Computed values

We ran PBEsol+DMFT on NbWAu8 (P4/m) and found that its Sommerfeld coefficient is 32.60 mJ/(mol K²).
When Cu2Au3Ga2 intermetallic (C2/m, monoclinic) is calculated with r2SCAN, the energy above the ground-state hull is 63 meV per atom, the atomization energy per atom is 3.47 eV per atom, the electronic DOS g(E_F) is 0.28 per eV per atom, the bare Sommerfeld coefficient is 4.62 mJ/(mol K²), the ρ is 13.13 g/cm³ and the ΔH_f (incl. SOC) is -0.087 eV per atom.